First-principles data

CuBS2 (P21, #4) by r²SCAN => NLO coefficient d_powder 55.5 pm/V, d_max for E(2ω) ∥ E(ω) 81.0 pm/V, Miller δ 0.149 pm/V
Be2Rb2Si2O7 (Pnn2, #34) by r²SCAN => NLO coefficient d_powder 0.10 pm/V, d_max for E(2ω) ∥ E(ω) 0.15 pm/V, Miller δ 0.035 pm/V
15R-ZnS by r²SCAN => NLO coefficient d_powder 5.63 pm/V, d_max for E(2ω) ∥ E(ω) 11.3 pm/V, Miller δ 0.066 pm/V
Ga2Te2S (Imm2, #44) by r²SCAN => NLO coefficient d_powder 50.9 pm/V, d_max for E(2ω) ∥ E(ω) 74.5 pm/V, Miller δ 0.152 pm/V